Computed values

compound & space group & case & measured & method & remark & result \\
\hline
GaN–amorphous Si$_{0.8}$B$_{0.2}$O$_{1.9}$ interface & - & - & - & r²SCAN & a learned potential made the glass & dielectric film density 2.18 g/cm^3; relative permittivity of the insulating film at optical frequencies 2.14 \\
Rb$_{6}$Br$_{2}$Cl$_{3}$F & C2/m, monoclinic & - & - & r²SCAN+rVV10 & - & mean Bader charge on rubidium atoms 0.85 e; mean Bader charge on bromine atoms -0.82 e; mean Bader charge on chlorine atoms -0.85 e; mean Bader charge on fluorine atoms -0.90 e \\
C$_{8}$H$_{6}$CuN$_{3}$ & P2$_{1}$/c, monoclinic & - & - & r²SCAN+rVV10 shifted to the HSE06 gap & - & computed absorption edge offset above E$_{g}$ 0.09 eV; direct absorption onset at α = 10 μm⁻¹ 2.69 eV; direct contribution to the absorption coefficient at 589 nm 0.00 per μm; η$_{max}$ of an ideal 0.5 μm thick solar cell (direct transitions only) 9.5 % \\
TiSe5 & Cmcm & - & - & r²SCAN+rVV10 & - & electronic density of states at the Fermi level N(E$_{F}$) 0.008 per eV per atom \\
(NH$_{4}$)(N$_{3}$O$_{4}$) & P2$_{1}$/c, monoclinic & - & - & r²SCAN+rVV10 & - & shortest N–H distance 1.02 angstrom; shortest N–O distance 1.22 angstrom; shortest N–N distance 1.36 angstrom \\
La$_{2}$PtAl$_{6}$ & P-3m1, trigonal & - & - & r²SCAN & - & computed band gap with SOC 0.00 eV \\
YAu$_{9}$Zn$_{3}$ & C2/m, monoclinic & - & - & r²SCAN & - & density of states at the Fermi level with spin-orbit coupling 0.33 per eV per atom \\
C$_{15}$H$_{12}$ClNO$_{5}$ & P-1, triclinic & - & - & r²SCAN + SOC & - & spin splitting of the valence band 0.00 meV; spin-splitting parameter α of the valence band 0.00 eV Å; energy separation of the spin-split conduction bands 0.00 meV; CB spin-splitting coefficient α 0.00 eV Å \\
Pm-3m FeNi$_{3}$(110)/R-3 CaMgC$_{2}$O$_{6}$(10-11) Schottky contact & - & - & - & r²SCAN+rVV10 with HSE06 band edges & this method failed a lab check: a barrier's change between two metals on one substrate & n-type barrier height 2.59 eV; p-type barrier height 4.61 eV \\
Lu$_{2}$Ti$_{2}$O$_{5}$Se$_{2}$ & I4/mmm, tetragonal & - & - & r²SCAN & - & Ti quadrupolar coupling magnitude 16.2 MHz; maximum titanium nuclear quadrupole resonance (NQR) frequency 3.47 MHz; main component V$_{zz}$ of the EFG tensor at Se 1.88 ×10²¹ V/m²; asymmetry parameter of the electric field gradient at Se 0.00 \\
Au$_{2}$SnBi & Amm2, orthorhombic & - & - & PET-MAD-S 1.6 (machine-learned potential) & - & ΔE vs. Pmmn order 11.26 meV/atom \\
BaB$_{2}$O$_{4}$ & R3c, rhombohedral & - & shear modulus 11 GPa (β), Young's modulus 30 GPa (β), Poisson's ratio 0.41 (β), density 3.74 g/cm³, bulk modulus 60.6 GPa (β) & r²SCAN & - & modulus of rigidity (G) 11.8 GPa; tensile modulus 33.0 GPa; Poisson's ratio 0.40; crystallographic density D$_{x}$ 3.83 g/cm^3; bulk modulus 47.9 GPa; elastic anisotropy index Aᵁ 25 \\
SrBi$_{6}$O$_{4}$(PO$_{4}$)$_{4}$ & P-1, triclinic & La$_{Sr}$, in the growth that favours it most & - & r²SCAN with HSE06 band edges & - & formation energy (charge +1, Fermi level at VBM) -3.43 eV; formation energy (charge 0, Fermi level at VBM) 0.56 eV; formation energy (charge -1, Fermi level at VBM) 4.88 eV \\
Cr$_{5}$B$_{2}$ & I4/mcm, tetragonal & - & - & r²SCAN & - & crystallographic density D$_{x}$ 6.62 g/cm^3; signed distance to the hull of all other phases (positive above) 183 meV/atom; atomisation energy per atom 4.32 eV per atom; density of states at the Fermi energy 0.67 per eV per atom \\
P-6m2 WN(0001) on Fddd Ag2SO4(001) & - & - & - & r²SCAN+rVV10 & this method failed a lab check: work of separation & interface separation energy 2.26 J m-2 \\
YCuGa & C2/m & - & - & r²SCAN & - & elastic stiffness constant C$_{46}$ 12.9 GPa \\
(0001)-oriented LaScPt$_{2}$Si$_{2}$ surface & P-3m1, trigonal & terminated by La over PtSi & - & r²SCAN & - & workfunction 3.16 eV \\
Li$_{3}$Hg$_{2}$SbO$_{6}$ & C2/m, monoclinic & - & - & r²SCAN & - & mean Bader charge on lithium atoms 0.91 e; mean Bader charge on mercury atoms 1.00 e; mean Bader charge on antimony atoms 2.96 e; mean Bader charge on oxygen atoms -1.28 e \\
Ti2VSb & Ama2 & - & - & r²SCAN & - & average atomic basin volume of titanium from Bader analysis 12.8 Å3; average atomic basin volume of vanadium from Bader analysis 15.2 Å3; average atomic basin volume of antimony from Bader analysis 26.9 Å3 \\
Sn$_{5}$GeSb$_{4}$ & I4/mmm, tetragonal & - & - & r²SCAN+rVV10 & - & elastic stiffness constant C$_{11}$ 95.7 GPa; elastic stiffness constant C$_{12}$ 62.5 GPa; elastic stiffness constant C$_{13}$ 24.0 GPa; elastic stiffness constant C$_{33}$ 141 GPa; elastic stiffness constant C$_{44}$ 18.8 GPa; elastic stiffness constant C$_{66}$ 61.4 GPa \\
La4Pt9Al24 & P-1 & - & - & r²SCAN & - & mean Bader charge on lanthanum atoms 1.29 e; mean Bader charge on aluminum atoms 1.51 e \\
stillwellite-type SrBPO$_{5}$ & - & - & - & GW (G0W0 from r²SCAN) & - & computed smallest direct band-gap energy E$_{g}$,dir 8.96 eV; quasiparticle weight at the valence band maximum 0.82; CBM quasiparticle weight Z 0.87; computed band gap with SOC 8.96 eV; computed min. direct gap (incl. SOC) 8.96 eV \\
VW$_{4}$Mo & P-3m1, trigonal & - & - & r²SCAN & - & E$_{form}$ -0.07 eV per atom \\
CaZrPt$_{2}$As$_{2}$ & P6$_{3}$/mmc, hexagonal & - & - & r²SCAN & - & interband ε$_{2}$ at 0.5 eV 25; interband ε$_{2}$ at 0.75 eV 30; interband ε$_{2}$ at 1 eV 20; interband ε$_{2}$ at 1.25 eV 12; interband ε$_{2}$ at 1.5 eV 8.7; interband ε$_{2}$ at 2 eV 9.8 \\